According to r2SCAN+rVV10, α-Al(111)/α-BiTaO4(100), lattice match 2 (remark: this method failed a lab check: work of separation) has a work per unit area to separate the interface into two free surfaces of 1.88 J/m2.

According to r2SCAN with spin–orbit coupling, NH4LaCl4 (I4_1/a) has a spin splitting of the valence band of 0.00 meV, a coefficient α of the SOC-induced valence-band spin splitting of 0.00 eV Å, a conduction-electron spin splitting of 0.00 meV and a conduction-band spin-splitting coefficient α of 0.00 eV Å.